Calculated properties

1. MgSn3O7 in Cc: the study of doping limits (r2SCAN, against HSE06's band edges) VBM-referenced Fermi energy at the hole-doping limit 1.53 eV, n-type doping limit below the conduction band minimum -0.67 eV
2. monoclinic Sn4SeS3 in Pm, #6: the study of doping limits (r2SCAN+rVV10, against HSE06's band edges) VBM-referenced Fermi energy at the hole-doping limit -0.47 eV, n-type doping limit below the conduction band minimum 0.084 eV
3. LaYSe2F2 in R-3m: the study of doping limits (r2SCAN+rVV10, against HSE06's band edges) VBM-referenced Fermi energy at the hole-doping limit 0.46 eV
4. chalcopyrite magnesium silicon phosphide in I-42d, #122: the study of doping limits (r2SCAN, against HSE06's band edges) VBM-referenced Fermi energy at the hole-doping limit 0.29 eV, n-type doping limit below the conduction band minimum -0.44 eV, lower of the two doping limits, each measured into the gap from its band edge -0.44 eV
5. anti-CdCl2-type cesium oxide in R-3m, #166: the study of doping limits (r2SCAN+rVV10, against HSE06's band edges) VBM-referenced Fermi energy at the hole-doping limit 0.26 eV, n-type doping limit below the conduction band minimum -0.82 eV